{"formula": "C8H10BLiO10", "sg": "P-1", "xc": "r²SCAN+rVV10", "unit-cell volume [Å³]": 573.6, "number of formula units Z": 2}
{"formula": "PbSiAs2", "sg": "R3m", "xc": "PBE+D3(BJ)", "unit-cell volume (hexagonal axes) [Å³]": 340.3, "number of atoms in the cell": 12}
{"formula": "In3AlNP3", "sg": "Amm2", "xc": "DFT-PBE", "unit-cell volume (Z = 2) [Å³]": 354.8}
{"formula": "Sn4PbGeTe6", "sg": "C2/m", "xc": "DFT-r2SCAN", "unit-cell volume [Å³]": 763.6, "number of formula units Z": 2, "volume per atom [Å³]": 31.82}